Computed values

DFT (PBEsol) predicts that PrNiH₃ (praseodymium nickel hydride) [Cmcm, no. 63] (compare: mixture) (remark: 4f moments left out) has a PBEsol max. site moment of 0.37 μB.